Computed values

compound & space group & case & functional & remark & result \\
\hline
K4La3PuO8 & R-3m & - & r2SCAN+U & - & calculated band gap 1.9 eV \\
Ti2Rh & I4/mmm & (001) surface, 9.7 Å film & hybrid DFT (HSE06) & doubtful: it includes the strain energy of another functional's geometry & surface energy 3.1 J/m² \\
AlSc$_4$C$_2$Sb & P-6m2, hexagonal & - & MACE-MPA-0 (machine-learned potential) & - & elastic constant C44 40.37 GPa; Poisson's ratio (Hill average) 0.249; longitudinal speed of sound in a polycrystal 5.836 km/s; transverse speed of sound in a polycrystal 3.373 km/s; elastic Debye temperature 426.3 K \\
Sn$_2$RuSc$_2$ & C2/m, monoclinic & - & DFT (r2SCAN) & - & colour CIELAB (L*) 77; colour CIELAB (a*) 0.00; colour CIELAB (b*) 5; colour CIELAB (C*) 5 \\
ZrTi$_3$ & Cmmm, orthorhombic & - & PET-OMat-S (machine-learned potential) & - & volume 19 Å³ per atom \\
Na3Ag(NO3)4 & R32 & - & DFT (r2SCAN) & - & field gradient Vzz (Na) -0.153 ×10²¹ V/m²; field gradient's asymmetry (Na) 0.23; quadrupole coupling size (Na) 0.386 MHz; highest NQR line (Na) 0.195 MHz; field gradient Vzz (Ag) -1.56 ×10²¹ V/m²; field gradient's asymmetry (Ag) 0.00 \\
AgCrF6 & P-1 & - & r2SCAN+U and HSE06 & - & strongest infrared line 543 cm-1; strongest infrared line's intensity 1102 km/mol; total infrared intensity 3196 km/mol; highest polar longitudinal frequency 746 cm-1 \\
LiAcPuO6 & P312 & - & r2SCAN shifted to the HSE06 gap with spin–orbit coupling & - & refractive index at 589 nm (across c) 2.70; refractive index at 589 nm (along c) 2.19 \\
Sr2CaGa2P4 & P1 & - & DFT (r2SCAN) & - & formation energy -1.0 eV per atom \\
PtS$_4$F & P-1, triclinic & conduction electrons & HSE06 with spin–orbit coupling & - & highest power factor over relaxation time (300 K) 12 ×10¹⁰ W/(m K² s); highest power factor over relaxation time (600 K) 24 ×10¹⁰ W/(m K² s); highest power factor over relaxation time (900 K) 29 ×10¹⁰ W/(m K² s) \\
AcMoP$_2$O$_8$ & P-3, trigonal & - & r2SCAN+U & - & hole mass (in the ab plane) 10 m_e; hole mass (along c) 2.0 m_e \\
CoW$_5$ & Cmmm, orthorhombic & -0.75% [100] uniaxial strain & BEEF-vdW & - & density of states within about 0.2 eV of the Fermi level 0.813 states/eV per atom; spin polarisation near the Fermi level -29.43 %; largest spin moment on one atom 1.328 μB \\